Mn3NiSi2O8 (Imma)
functional: PBE+U
remark: another spin order may be lower
total spin moment: 3.00 μB per formula unit

CaMn2O8 (P-3m1)
functional: r²SCAN+U
total spin moment: 0.00 μB per formula unit

Cu5CoSc6O13 (Amm2)
functional: r²SCAN+U
total spin moment: 0.00 μB per formula unit

Ca3YTe4 (R-3m)
functional: r²SCAN+rVV10
total spin moment: 0.00 μB per formula unit

FeSb3 (Im-3)
functional: r²SCAN
remark: other calculations of this phase find no net moment
total spin moment: 1.00 μB per formula unit

Zr3Mn2Ni4 (P-1)
functional: r²SCAN
total spin moment: 5.2 μB per formula unit

CrUO4 (Pbcn)
functional: r²SCAN+U
total spin moment: 4.00 μB per formula unit

CdSbO2F (P21/m)
functional: r²SCAN+rVV10
total spin moment: 0.00 μB per formula unit

BaSc2OF6 (P4/mbm)
functional: r²SCAN
total spin moment: 0.00 μB per formula unit

RbTi2O2F5 (Pmmm)
functional: r²SCAN
total spin moment: 0.00 μB per formula unit

RhIrSb2S2 (P21)
functional: r²SCAN
total spin moment: 0.00 μB per formula unit

Na2CuFeO4 (R-3m)
functional: r²SCAN+U
total spin moment: 3.00 μB per formula unit